First-principles data

- Cu4Ag2PdIn3Sn2 (Pm, monoclinic): r²SCAN min. Sn–1NN distance 2.554 Å, maximum first-shell Sn–neighbour separation r_max 3.290 Å